| formula | space group | theory | F$_2$ uptake by weight in the first reaction step [%] |
|---|---|---|---|
| monoclinic W-Al compound WAl$_4$ | Cm, no. 8 | r2SCAN meta-GGA | 19.5 |